Ag$_{3}$HfCl$_{8}$ (C222) by r²SCAN+rVV10 → net spin moment (with spin-orbit coupling) 0.35 μB per formula unit